First-principles data

Crystal	Space group	Functional	Remark	Result
Heusler MnRh2Sn	Fm-3m	GGA-PBEsol	-	conventional cell volume 238.9 Å³; number of atoms in the cell 16
Cr4N	Cmmm	GGA-PBEsol	doubtful: it relaxed to a cell whose proportions differ from the given one's by over 8%	conventional cell volume 101.7 Å³; number of atoms in the cell 10
Co6GeSi	P4/mmm	r²SCAN	-	conventional cell volume 87.92 Å³; number of formula units Z 1
SrGaAsO	P63mc	r²SCAN	-	conventional cell volume 165.8 Å³; number of atoms in the cell 8
Ac2(CN2)NI	Cmmm	r²SCAN	-	conventional cell volume (Z = 4) 607.6 Å³; volume per atom 21.70 Å³
tantalum carbide (TaC)	P3m1	GGA-PBE	-	conventional cell volume (Z = 10) 282.0 Å³
4H-Ag	P63/mmc	GGA-PBE	-	conventional cell volume (4 atoms) 71.36 Å³
AuAlTe2	I-42d	r2SCAN+rVV10	-	conventional cell volume 473.3 Å³; number of formula units Z 4
Y2Zr2GeSi	P4mm	PET-OMat-S (machine-learned potential)	-	conventional cell volume 137.5 Å³; number of formula units Z 1
Zr8Ir5RhMn2	Cm	r²SCAN	doubtful	conventional cell volume 590.5 Å³; number of atoms in the cell 32; volume per atom 18.45 Å³
Pb2GeSe3	C2/m	GGA-PBEsol	-	conventional cell volume (Z = 2) 312.2 Å³
ZnZr4N5	P2/m	r²SCAN	-	conventional cell volume (Z = 2) 278.6 Å³
LaYPd4Sn2	R-3m	r²SCAN	-	conventional cell volume (hexagonal axes) 503.8 Å³; number of formula units Z 3
(NO2F)(ClF5)	Cm	r2SCAN+rVV10	-	conventional cell volume 264.4 Å³; number of atoms in the cell 20
lithium bismuthide (Li3Bi)	P63/mmc	vdW-DF2	-	conventional cell volume 179.9 Å³; number of atoms in the cell 8
SrYO2	P21/m	r²SCAN	-	conventional cell volume 1502 Å³; number of atoms in the cell 80; volume per atom 18.78 Å³